{"compound": "stannite Cu2CdSnSe4", "space_group": "I-42m", "method": "DFT (r2SCAN)", "E_hull [meV per atom]": 7, "cohesion energy [eV atom⁻¹]": 3.23, "density of states at the Fermi energy [per eV per atom]": 0.004, "unenhanced Sommerfeld coefficient γ [mJ/(mol K²)]": 0.072, "density [g/cm3]": 5.70, "DFT+SOC formation energy [eV atom⁻¹]": -0.449, "measured": "density 5.77 g/cm³ (tetragonal, calculated from lattice parameters, X-ray)"}
{"compound": "MgHf2In", "space_group": "P4/mmm", "method": "DFT (r2SCAN)", "E_hull [meV per atom]": 64, "cohesion energy [eV atom⁻¹]": 4.31, "density of states at the Fermi energy [per eV per atom]": 0.83, "unenhanced Sommerfeld coefficient γ [mJ/(mol K²)]": 7.84, "density [g/cm3]": 9.70, "DFT+SOC formation energy [eV atom⁻¹]": -0.102}
{"compound": "Mg5Al2Sb6", "space_group": "Pbam", "method": "r²SCAN+rVV10", "E_hull [meV per atom]": 83, "cohesion energy [eV atom⁻¹]": 2.87, "density of states at the Fermi energy [per eV per atom]": 0.08, "unenhanced Sommerfeld coefficient γ [mJ/(mol K²)]": 2.5, "density [g/cm3]": 4.52, "DFT+SOC formation energy [eV atom⁻¹]": -0.306}
{"compound": "MgZr2Mo", "space_group": "P4/mmm", "method": "DFT (r2SCAN)", "E_hull [meV per atom]": 51, "cohesion energy [eV atom⁻¹]": 4.69, "density of states at the Fermi energy [per eV per atom]": 0.89, "unenhanced Sommerfeld coefficient γ [mJ/(mol K²)]": 8.36, "density [g/cm3]": 6.08}
{"compound": "SnNb4Se8", "space_group": "C2/m", "method": "r²SCAN+rVV10", "E_hull [meV per atom]": 24, "cohesion energy [eV atom⁻¹]": 4.94, "density of states at the Fermi energy [per eV per atom]": 0.48, "unenhanced Sommerfeld coefficient γ [mJ/(mol K²)]": 14.6, "density [g/cm3]": 6.37, "DFT+SOC formation energy [eV atom⁻¹]": -0.927}
{"compound": "Sc3RuPd2Ge3", "space_group": "Amm2", "method": "DFT (r2SCAN)", "E_hull [meV per atom]": 9, "cohesion energy [eV atom⁻¹]": 5.17, "density of states at the Fermi energy [per eV per atom]": 0.45, "unenhanced Sommerfeld coefficient γ [mJ/(mol K²)]": 9.54, "density [g/cm3]": 7.31}
{"compound": "Ca2NiGa3", "space_group": "Cm", "method": "DFT (r2SCAN)", "E_hull [meV per atom]": 41, "cohesion energy [eV atom⁻¹]": 3.40, "density of states at the Fermi energy [per eV per atom]": 0.37, "unenhanced Sommerfeld coefficient γ [mJ/(mol K²)]": 5.28, "density [g/cm3]": 4.86}
{"compound": "NiPtP", "space_group": "P21/m", "method": "DFT (r2SCAN)", "E_hull [meV per atom]": 79, "cohesion energy [eV atom⁻¹]": 5.01, "density of states at the Fermi energy [per eV per atom]": 0.42, "unenhanced Sommerfeld coefficient γ [mJ/(mol K²)]": 2.94, "density [g/cm3]": 11.64, "DFT+SOC formation energy [eV atom⁻¹]": -0.420}